DFT results

We ran PBE force theorem on K2MnPdF6 in P4/m (transition: Néel) and found that its Curie-Weiss temperature by the force theorem is -258 K, its magnon bandwidth by the force theorem is 404 meV and its magnon speed by the force theorem is 33.3 km/s. When tetragonal LiMnAs in P4/nmm (transition: Néel) is calculated with PBE force theorem, the Curie-Weiss temperature by the force theorem is -2583 K, the magnon bandwidth by the force theorem is 141 meV and the magnon speed by the force theorem is 32.1 km/s.